{"compound": "RbBiFe2O5", "space_group": "Pbcn", "method": "r2SCAN+rVV10", "volume of the unit cell (Z = 4) [Å³]": 545.4, "volume per atom [Å³]": 15.15}
{"compound": "AgAlO2", "space_group": "I-42d", "method": "DFT-LDA", "cell volume V [Å³]": 194.8, "number of formula units Z": 4}
{"compound": "PbCu2O3", "space_group": "Cmme", "method": "r2SCAN meta-GGA", "unit cell volume (Z = 4) [Å³]": 308.2}
{"compound": "alpha-cristobalite germanium dioxide", "method": "PET-OMAD-S (machine-learned potential)", "unit cell volume [Å³]": 177.9, "number of atoms in the cell": 12}